crystal, symmetry, functional, calculated excess of the least direct gap over the band gap in GLLB-SC [eV]
GaAlSb2, No. 160, GLLB-SC, 0.00
Cd3BeTe4, No. 121, GLLB-SC, 0.00